DFT results

We ran r2SCAN on monoclinic Hg3SnF6 [P2_1/c, No. 14] and found that its density is 6.92 g/cm^3, its energy above the lowest-energy combination of other phases is 22 meV atom⁻¹ and its E_coh is 2.91 eV atom⁻¹.

When orthorhombic Mn3Sb2 [Ibam, No. 72] is calculated with r2SCAN, the density is 6.33 g/cm^3, the energy above the lowest-energy combination of other phases is 35 meV atom⁻¹, the E_coh is 3.12 eV atom⁻¹ and the density of states at the Fermi energy is 0.24 per eV per atom.

We ran r2SCAN on hexagonal KLa2Zn3Sn3 [P-6m2, No. 187] and found that its density is 5.66 g/cm^3, its energy above the lowest-energy combination of other phases is 45 meV atom⁻¹, its E_coh is 3.11 eV atom⁻¹ and its density of states at the Fermi energy is 0.54 per eV per atom.

We ran r2SCAN on ZnSn(BO3)2 [R-3] and found that its density is 5.20 g/cm^3, its energy above the lowest-energy combination of other phases is 9 meV atom⁻¹ and its E_coh is 5.61 eV atom⁻¹.

We ran r2SCAN on monoclinic CsNi(CN)2 [C2/m, No. 12] and found that its density is 3.23 g/cm^3, its energy above the lowest-energy combination of other phases is 276 meV atom⁻¹ and its E_coh is 4.99 eV atom⁻¹.

We ran r2SCAN on monoclinic Ca(N3)2 (calcium diazide) [C2/m, No. 12] and found that its density is 2.13 g/cm^3 and its E_coh is 4.54 eV atom⁻¹. In the lab, Ca(N3)2 (Fddd) shows a density of 2.2 g/cm³.

When rhombohedral La2CF [R-3m, No. 166] is calculated with r2SCAN, the density is 6.54 g/cm^3, the energy above the lowest-energy combination of other phases is 3 meV atom⁻¹, the E_coh is 5.76 eV atom⁻¹ and the density of states at the Fermi energy is 0.37 per eV per atom.

When BeSiP2 [I-42d] is calculated with r2SCAN, the density is 2.46 g/cm^3, the energy above the lowest-energy combination of other phases is -153 meV atom⁻¹ and the E_coh is 4.26 eV atom⁻¹.

We ran r2SCAN on rhombohedral CaLa3H2 [R-3m, No. 166] and found that its density is 4.96 g/cm^3 and its E_coh is 3.35 eV atom⁻¹.

When orthorhombic Li2ReN3 [Cmc2_1, No. 36] is calculated with PBE, the density is 5.32 g/cm^3, the energy above the lowest-energy combination of other phases is 38 meV atom⁻¹ and the E_coh is 4.90 eV atom⁻¹.

When InGaTe2 [Cm] is calculated with r2SCAN, the density is 5.27 g/cm^3.

When tetragonal Li4GeV2SiO10 [P-4m2, No. 115] is calculated with r2SCAN+U, the density is 3.50 g/cm^3 and the energy above the lowest-energy combination of other phases is 2 meV atom⁻¹.